Simulation summary

At the r2SCAN meta-GGA level, Ca3Rh2As4 (C2/m) shows a mean Ca Bader volume of 13.8 Å3, a mean Rh Bader volume of 20.0 Å3 and a mean As Bader volume of 26.5 Å3.

At the r2SCAN meta-GGA level, Sc4Pd3Pt2 (C2/m) shows an imaginary part of the interband dielectric function at 3 eV of 9.6 and an imaginary part of the interband dielectric function at 5 eV of 11.

According to r2SCAN+rVV10, the (11-23) surface of HgCd4S5 (R3m) has a specific surface energy of 0.61 J m⁻².

At the DFT (PBEsol) level, Rb2PdSe2 (Immm) (on the lattice of Cs2PdSe2) shows a lowest ω_opt(Γ) (< 0 if imaginary) of 42.89 cm^-1.

At the r2SCAN+U+rVV10 level, MgNi3F8 (R-3m) shows a mean net atomic charge of Mg from Bader analysis of 1.79 e, a mean net atomic charge of Ni from Bader analysis of 1.48 e and a mean net atomic charge of F from Bader analysis of -0.78 e.

At the r2SCAN meta-GGA level, Sc3GeN3 (P21/m) shows a formation energy per atom of -1.62 eV/atom.

At the r2SCAN meta-GGA level, Hf2S (P63/mmc) shows a real part ε_1 of the complex permittivity for 633 nm light of 6.7 and an imaginary relative permittivity (2nk) at 633 nm of 22.

According to DFT (PBEsol), Cs2ThPbSeS3 (Pm) has a lowest ω_opt(Γ) (< 0 if imaginary) of 35.16 cm^-1, a mean electronic dielectric constant ε_∞ of 5.888 and a mean long-wavelength refractive index of 2.427.